Computed values

- K3MnCrO8 (R3m), interstitial H, in equilibrium with the phases into which the crystal would decompose: r2SCAN with HSE06 band edges (remark: further charges may be stable; Its formation energy is below zero at every Fermi level, so either the crystal takes up this defect in bulk, or a competing phase that would limit it isn't listed) formation energy for E_F in the middle of the band gap -0.26 eV
- barium strontium oxide (BaSr₂O₃) (P3̄m1), F_O defect, 2d position, fractional coordinates 1/3, 2/3, 0.82, growth conditions that best promote this defect: r2SCAN with HSE06 band edges (remark: further charges may be stable) formation energy for E_F in the middle of the band gap -1.22 eV
- silver cadmium indium sulfide (AgCdInS₃) (Cm), Cd_Ag defect, at the chemical potential limit most favorable to the defect: r2SCAN+rVV10 with HSE06 band edges formation energy for E_F in the middle of the band gap 0.15 eV
- scheelite-type DyNbO₄, Tb_Dy defect, at the chemical potential limit most favorable to the defect: r2SCAN with HSE06 band edges (remark: further charges may be stable) formation energy for E_F in the middle of the band gap -0.01 eV
- Sr3Al2As4 (C2/c), O on As's site, site 8f at 0.16 0.08 0.57, in the growth that favours it most: r2SCAN+rVV10 with HSE06 band edges (remark: further charges may be stable) formation energy for E_F in the middle of the band gap 1.66 eV
- chalcopyrite AgInSe₂ (I4̄2d), V_Se defect, at the chemical potential limit most favorable to the defect: r2SCAN+rVV10 with HSE06 band edges formation energy for E_F in the middle of the band gap 1.55 eV
- calcium aluminum oxide (Ca₁₁Al₁₄O₃₂) (C2), F_O defect, growth environment most conducive to this defect, lattice site 4c (0.22, 0.3, 0.63): r2SCAN with HSE06 band edges formation energy for E_F in the middle of the band gap -1.14 eV
- Cd₂ZnSe₂S (Cmc2₁), N_Se defect, at the chemical potential limit most favorable to the defect: r2SCAN+rVV10 with HSE06 band edges (remark: further charges may be stable) formation energy for E_F in the middle of the band gap 2.67 eV
- Cu2MgSnSe4 (I-4), Sn on Mg's site, in the growth that favours it most: r2SCAN with HSE06 band edges (remark: further charges may be stable) formation energy for E_F in the middle of the band gap 0.63 eV
- ordered InAs₀.₈₇₅P₀.₁₂₅ (F4̄3m), Hᵢ defect, at the chemical potential limit most favorable to the defect: r2SCAN+rVV10 with HSE06 band edges formation energy for E_F in the middle of the band gap 1.24 eV
- 3R-AgScO₂, Scᵢ defect, chemical potentials set by the host's decomposition products: r2SCAN with HSE06 band edges formation energy for E_F in the middle of the band gap 7.53 eV
- cubic Y2O3 (Ia-3), Ho on Y's site, site 24d at 0.28 0 0.25, in the growth that favours it most: r2SCAN with HSE06 band edges (remark: further charges may be stable) formation energy for E_F in the middle of the band gap 0.10 eV